Simulation summary

Crystal, Symmetry, Theory, Strongest Raman line efficiency [×10⁻⁹ per cm per sr], Total Raman efficiency [×10⁻⁹ per cm per sr]
GdRh3C, Pm-3m, r²SCAN, 0, 0
ErPt3, Pm-3m, r²SCAN, 0, 0
TiW7, Im-3m, r²SCAN, 0, 0